Calculated properties

r2SCAN+rVV10 run on BN [P-6m2, No. 187], sheet, number of layers: 2 finished: energy of cleavage = 0.4 J m⁻²